DFT results

Cu5O2(AsO4)2 (P-1); r2SCAN+U; cell volume V 196.5 Å³; number of formula units Z 1
Au2Ca2Ge (C2/c); DFT-r2SCAN; cell volume V 447.6 Å³; number of atoms in the cell 20
BaTiO3 (Amm2); rigid-ion Morse (force field) (remark: doubtful); cell volume V 128.3 Å³; number of atoms in the cell 10
Cu2NiS4Sn (I-42m); DFT-PBE; cell volume V (Z = 2) 310.3 Å³